First-principles data

Calculations on substitutional tellurium on the antimony site in BaSbO(BO3) in Pnma (in the growth that favours it most) with r2SCAN with HSE06 band edges yield a midgap formation energy of 1.30 eV. Calculations on a hydrogen interstitial in ordered Mg0.5Cd0.5Se in R3m (in the growth that favours it most) with r2SCAN+rVV10 with HSE06 band edges yield a midgap formation energy of 1.74 eV.